Calculated properties

At the r²SCAN+U level, MnPaNpO6 (space group C2/c) shows an electron effective mass at 11° from [101] of 8.0 m_e, an electron effective mass at 10° from [10−1] of 12 m_e and an electron effective mass along b of 22 m_e.
According to r2SCAN meta-GGA, Na4MgNp3N8 (space group R-3m) has an electron effective mass in the ab plane of 2.6 m_e and an effective mass of electrons along the crystallographic c axis of 40 m_e.
According to r²SCAN+rVV10, CaAu2Br8 (space group I422) has an electron effective mass in the ab plane of 0.66 m_e and an effective mass of electrons along the crystallographic c axis of 0.34 m_e.
At the r2SCAN meta-GGA level, thorium oxytelluride (space group P4/nmm) shows an electron effective mass in the ab plane of 0.34 m_e and an effective mass of electrons along the crystallographic c axis of 9.2 m_e.
At the r²SCAN+U+rVV10 level, Tl5CoCl8 (space group I-4m2) shows an electron effective mass in the ab plane of 38 m_e and an effective mass of electrons along the crystallographic c axis of 14 m_e.
According to r2SCAN meta-GGA, FrHF2 (space group I4/mcm) has an electron effective mass in the ab plane of 0.39 m_e and an effective mass of electrons along the crystallographic c axis of 0.54 m_e.
At the r²SCAN+rVV10 level, At2Br (space group C2) shows an electron effective mass at 2° from the c axis of 0.34 m_e, an electron effective mass along b of 1.5 m_e and an electron effective mass at 2° from the normal to the bc plane of 4.4 m_e.
At the r²SCAN+U level, Sr2LaMoO6 (space group C2/m) shows an electron effective mass at 4° from the normal to the bc plane of 0.91 m_e, an electron effective mass at 4° from the c axis of 1.6 m_e and an electron effective mass along b of 1.6 m_e.
At the r2SCAN meta-GGA level, LuAP (space group Cmcm) shows an electron effective mass along b of 0.39 m_e, an electron effective mass along [100] of 0.39 m_e and an effective mass of electrons along the crystallographic c axis of 0.43 m_e.
According to r2SCAN meta-GGA, Eu2Ta2O7Cl2 (space group C2/m) has an electron effective mass along b of 16 m_e, a conduction-band effective mass at 3° from the a axis of 23 m_e and an effective mass of electrons at an angle of 3° to the normal of the ab plane of 28 m_e.
According to r²SCAN+rVV10, ordered GeTe0.75S0.25 (space group P2/c) has an electron effective mass at 14° from [10−1] of 0.059 m_e, an electron effective mass at 13° from [101] of 0.36 m_e and an electron effective mass along b of 1.1 m_e.
According to r2SCAN meta-GGA, Li4Y3InS8 (space group R-3m) has an electron effective mass in the ab plane of 0.28 m_e and an effective mass of electrons along the crystallographic c axis of 0.86 m_e.
According to r²SCAN+rVV10, Rb2LiBaBr5 (space group Cmc21) has an electron effective mass along [100] of 0.52 m_e, an effective mass of electrons along the crystallographic c axis of 0.86 m_e and an electron effective mass along b of 21 m_e.
According to r²SCAN+rVV10, Rb5PSe4Cl2 (space group Amm2) has an electron effective mass along b of 0.78 m_e, an effective mass of electrons along the crystallographic c axis of 1.4 m_e and an electron effective mass along [100] of 8.6 m_e.
According to r²SCAN+U, LiFe(AsO4)(CO3) (space group P1) has an electron effective mass along [100] of 14 m_e.
At the r²SCAN+rVV10 level, Cs2SrH2F2 (space group I4/mmm) shows an electron effective mass in the ab plane of 0.55 m_e and an effective mass of electrons along the crystallographic c axis of 0.65 m_e.
According to r2SCAN meta-GGA, PdU2S4 (space group Fdd2) has an electron effective mass along b of 4.0 m_e, an electron effective mass along [100] of 5.0 m_e and an effective mass of electrons along the crystallographic c axis of 6.8 m_e.
According to r2SCAN meta-GGA, disodium chromate (space group Cmcm) has an effective mass of electrons along the crystallographic c axis of 3.3 m_e, an electron effective mass along [100] of 5.0 m_e and an electron effective mass along b of 5.5 m_e.
According to r2SCAN meta-GGA, Ac2MnNpO8 (space group P-1) has an electron effective mass along [100] of 9.5 m_e.
According to r2SCAN meta-GGA, GaRuSbO6 (space group P42nm) has an electron effective mass in the ab plane of 2.8 m_e and an effective mass of electrons along the crystallographic c axis of 32 m_e.
At the r2SCAN meta-GGA level, Li7N2H (space group R-3m) shows an electron effective mass in the ab plane of 0.44 m_e and an effective mass of electrons along the crystallographic c axis of 0.51 m_e.
At the r²SCAN+U level, Rb2KNi2F7 (space group I4/mmm) shows an electron effective mass in the ab plane of 3.0 m_e.
According to r2SCAN meta-GGA, Ag6SeS2 (space group C2/m) has an electron effective mass at 11° from the c axis of 0.25 m_e, an electron effective mass along b of 0.29 m_e and an electron effective mass at 11° from the normal to the bc plane of 0.38 m_e.
According to r2SCAN meta-GGA, ε-vanadium oxyphosphate (space group Cc) has an electron effective mass along b of 1.8 m_e, a conduction-band effective mass at 8° from the a axis of 2.4 m_e and an effective mass of electrons at an angle of 8° to the normal of the ab plane of 7.5 m_e.